Computed values

| Compound | Space group | Functional | Result |
|---|---|---|---|
| In2GaNSb2 | P3m1 | r2SCAN+SOC | volume of the unit cell 156.0 Å³; number of atoms in the cell 6 |
| hexagonal SnSb | P-6m2 | rSCAN | volume of the unit cell 54.45 Å³; number of formula units Z 1 |
| pyrite-type PdAs2 | - | PET-OMAD-S (machine-learned potential) | volume of the unit cell 215.3 Å³; number of atoms in the cell 12 |
| tetragonal UNiP2 | P4/nmm | DFT (PBEsol) | volume of the unit cell (Z = 2) 122.4 Å³ |
| orthorhombic ZrTaN2 | Pmma | TM | volume of the unit cell (8 atoms) 89.87 Å³ |
| monoclinic SnTaSe2Te2 | Cm | r2SCAN+D3(BJ) | volume of the unit cell 650.4 Å³; number of atoms in the cell 24 |
| monoclinic MoB2O6 | C2 | r2SCAN meta-GGA | volume of the unit cell 225.7 Å³; number of formula units Z 2; volume per atom 12.54 Å³ |
| triclinic K4Ni3O6 | P1 | r2SCAN+U | volume of the unit cell 211.1 Å³; number of formula units Z 1 |
| orthorhombic Cd2ZnO3 | Imm2 | HSE06 hybrid DFT | volume of the unit cell (Z = 2) 176.4 Å³; volume per atom 14.70 Å³ |
| hexagonal LuCo3CuC | P6/mmm | PET-OMat-S (machine-learned potential) | volume of the unit cell (12 atoms) 143.0 Å³; volume per atom 11.92 Å³ |
| monoclinic La2Ta2O7Cl2 | C2/m | r2SCAN meta-GGA | volume of the unit cell (52 atoms) 849.7 Å³ |
| tetragonal Ni12Pt3Al | P4/mmm | r2SCAN meta-GGA | volume of the unit cell 186.6 Å³; number of formula units Z 1; volume per atom 11.66 Å³ |
| Al2InN3 | P-3m1 | DFT-LDA | volume of the unit cell 57.04 Å³; number of formula units Z 1 |
| cubic MnN2O6 | Pa-3 | DFT (PBEsol) | volume of the unit cell 445.7 Å³; number of formula units Z 4 |
| rhombohedral LiMgH4 | R-3m | r2SCAN meta-GGA | volume of the unit cell (hexagonal axes) 142.6 Å³; number of atoms in the cell 18; volume per atom 7.920 Å³ |
| monoclinic Bi2WO7 | C2 | r2SCAN+rVV10 | volume of the unit cell 2246 Å³; number of atoms in the cell 160; volume per atom 14.04 Å³ |
| pre-perovskite PbTiO3 | I4/m | DFT (PBEsol) | volume of the unit cell 578.9 Å³; number of atoms in the cell 40 |
| rhombohedral CSi7 | R3 | DFT (PBE) | volume of the unit cell (hexagonal axes, Z = 3) 382.8 Å³ |
| BeI2 | I41/acd | rVV10 | volume of the unit cell (Z = 32) 3187 Å³; volume per atom 33.20 Å³ |
| A15 Ta | - | DFT-LDA | volume of the unit cell 141.2 Å³; number of atoms in the cell 8; volume per atom 17.65 Å³ |
| trigonal Ca3Se2Te | P-3m1 | DFT (PBEsol) | volume of the unit cell 163.4 Å³; number of atoms in the cell 6; volume per atom 27.24 Å³ |
| tetragonal BaRh2GeP | I4mm | DFT (PBEsol) | volume of the unit cell 201.2 Å³; number of atoms in the cell 10; volume per atom 20.12 Å³ |
| orthorhombic P4Se3 | Pnma | HSE06+D3 | volume of the unit cell (28 atoms) 677.0 Å³ |
| orthorhombic AlGaNAs | Pmm2 | SevenNet-0 (machine-learned potential) | volume of the unit cell 65.50 Å³; number of formula units Z 1; volume per atom 16.37 Å³ |
| InMnO2 | Pna21 | PBE+U | volume of the unit cell 254.7 Å³; number of atoms in the cell 16; volume per atom 15.92 Å³ |
| hexagonal Sc6Pt2Be | P-62m | r2SCAN meta-GGA | volume of the unit cell 182.4 Å³; number of formula units Z 1; volume per atom 20.27 Å³ |
| RbC6 | P6/mmm | r2SCAN meta-GGA | volume of the unit cell 546.4 Å³; number of atoms in the cell 42 |
| PtRu2 | P-3m1 | MACE-MPA-0 (machine-learned potential) | volume of the unit cell (Z = 1) 43.64 Å³; volume per atom 14.55 Å³ |
| MoPI | P63mc | PBE+D3(BJ) | volume of the unit cell 119.4 Å³; number of formula units Z 2; volume per atom 19.89 Å³ |
| tetragonal Th2NiC2 | I4/mmm | r2SCAN meta-GGA | volume of the unit cell 174.9 Å³; number of formula units Z 2 |
| trigonal Si3GeO8 | P3m1 | DFT (PBE) | volume of the unit cell 219.2 Å³; number of formula units Z 1 |
| monoclinic ordered Sn0.5Ge0.5Se | Cm | PET-MAD-S 1.6 (machine-learned potential) | volume of the unit cell 416.0 Å³; number of atoms in the cell 16 |